* Na3BO3 (P21/c), holes: r2SCAN + spin-orbit coupling (remark: The holes are so heavy that they may hop rather than move in bands, which the calculation assumes) thermopower S with 1e+18 carriers/cm³ at 300 K 768 μV/K, thermopower S with 1e+19 carriers/cm³ at 300 K 570 μV/K, thermopower S with 1e+20 carriers/cm³ at 300 K 372 μV/K, thermopower S with 1e+21 carriers/cm³ at 300 K 180 μV/K
* Rb2PtC2 (P-3m1), holes: HSE06 + spin-orbit coupling thermopower S with 1e+18 carriers/cm³ at 300 K 691 μV/K, thermopower S with 1e+19 carriers/cm³ at 300 K 492 μV/K, thermopower S with 1e+20 carriers/cm³ at 300 K 292 μV/K, thermopower S with 1e+21 carriers/cm³ at 300 K 81 μV/K
* La1 O6 Pt1 Sb1 (P312), valence-band holes: HSE06 + spin-orbit coupling (remark: The holes are so heavy that they may hop rather than move in bands, which the calculation assumes) thermopower S with 1e+18 carriers/cm³ at 300 K 804 μV/K, thermopower S with 1e+19 carriers/cm³ at 300 K 606 μV/K, thermopower S with 1e+20 carriers/cm³ at 300 K 408 μV/K, thermopower S with 1e+21 carriers/cm³ at 300 K 210 μV/K
* Cu3AsSe3S (Cm), electrons: r2SCAN + spin-orbit coupling (remark: The undoped crystal's own electrons and holes change the coefficient by 10 μV/K or more up to 10²¹ per cm³ at 300 K, up to 10²¹ at 600 K and up to 10²¹ at 900 K, and the second set's often at heavier doping and lower temperature too. Those values, of which some even have their sign reversed, hang on the overlap, and on giving electrons and holes the same relaxation time. r2SCAN can close a real gap. HSE06 gives these bands no gap) thermopower S with 1e+18 carriers/cm³ at 300 K 26 μV/K, thermopower S with 1e+19 carriers/cm³ at 300 K 26 μV/K, thermopower S with 1e+20 carriers/cm³ at 300 K 25 μV/K, thermopower S with 1e+21 carriers/cm³ at 300 K -4 μV/K
* Ag2 Ca1 O12 V4 (P4/nbm), valence-band holes: r2SCAN + spin-orbit coupling (remark: The holes are so heavy that they may hop rather than move in bands, which the calculation assumes) thermopower S with 1e+18 carriers/cm³ at 300 K 670 μV/K, thermopower S with 1e+19 carriers/cm³ at 300 K 472 μV/K, thermopower S with 1e+20 carriers/cm³ at 300 K 281 μV/K, thermopower S with 1e+21 carriers/cm³ at 300 K 123 μV/K
* Ga4 Ge1 Sb2 Se1 (I4̄2m), valence-band holes: HSE06 + spin-orbit coupling thermopower S with 1e+18 carriers/cm³ at 300 K 384 μV/K, thermopower S with 1e+19 carriers/cm³ at 300 K 214 μV/K, thermopower S with 1e+20 carriers/cm³ at 300 K 89 μV/K, thermopower S with 1e+21 carriers/cm³ at 300 K 35 μV/K
* Ag1 Bi3 S5 (C2/m), free carriers (electrons): HSE06 + spin-orbit coupling thermopower S with 1e+18 carriers/cm³ at 300 K -445 μV/K, thermopower S with 1e+19 carriers/cm³ at 300 K -249 μV/K, thermopower S with 1e+20 carriers/cm³ at 300 K -74 μV/K, thermopower S with 1e+21 carriers/cm³ at 300 K -12 μV/K
* tysonite lanthanum(III) fluoride (P3̄c1), valence-band holes: HSE06 + spin-orbit coupling thermopower S with 1e+18 carriers/cm³ at 300 K 613 μV/K, thermopower S with 1e+19 carriers/cm³ at 300 K 416 μV/K, thermopower S with 1e+20 carriers/cm³ at 300 K 227 μV/K, thermopower S with 1e+21 carriers/cm³ at 300 K 94 μV/K